Compound; Symmetry; Functional; Result
GaGeS3; P-31m; rev-vdW-DF2; "volume of the unit cell 208.0 Å³; number of formula units Z 2"
monoclinic K2Na2SiO4; C2/m, monoclinic; r²SCAN; "volume of the unit cell 243.6 Å³; number of formula units Z 2"
chalcopyrite CuAlSe2; I-42d; PET-MAD-S 1.6 (machine-learned potential); "volume of the unit cell 346.1 Å³; number of formula units Z 4"
orthorhombic CaZn2; Imma, orthorhombic; B3LYP; "volume of the unit cell 267.2 Å³; number of atoms in the cell 12"